According to HSE06, the point defect La_Ba in BaSbO(BO3) [Pnma] has a (+1/−1) thermodynamic transition level above the valence band edge of 3.71 eV and a (+1/−1) thermodynamic transition level below the conduction band edge of 1.13 eV. According to r²SCAN+U shifted to the HSE06 gap, RbUMoO6 [Imma] has a calculated onset energy in excess of the band gap Eg of 0.82 eV, a photon energy at which the direct absorption coefficient reaches 10 μm⁻¹ of 2.23 eV, an absorption coefficient at 589 nm from direct transitions of 6.1 per μm and an ideal solar cell efficiency for a 0.5 μm thick absorber with direct absorption only of 2.1 %.